Calculated properties

formula	space group	system	functional	Hill shear modulus [GPa]	Young's modulus (Voigt–Reuss–Hill average) [GPa]	C11 [GPa]	C12 [GPa]	C13 [GPa]	C33 [GPa]
ordered Cd₀.₅Hg₀.₅Se	P4/mmm	keeping the CdHgS₂ lattice	MACE-MPA-0 (machine-learned potential)	29.99	82.34	148.8	107.1	71.64	172.1